Formula & Functional & Remark & Inverse interface capacitance with both electronic and lattice screening [m²/F] & Relaxed-ion equivalent oxide thickness change ΔEOT [Å] \\
\hline
PbZrO$_{3}$(001) (Pbam) (distorted by relaxation)/Rh(100) (Fm$\bar{3}$m) & r2SCAN+rVV10 & it rests on a soft mode; an idealized interface; this method failed its lab check & 0.4 & 0.1 \\
HfO$_{2}$(111) (Fm$\bar{3}$m) (distorted by relaxation)/NbN(100) (Fm$\bar{3}$m) & r2SCAN+rVV10 & it rests on a soft mode; an idealized interface; this method failed its lab check & -2.0 & -0.7 \\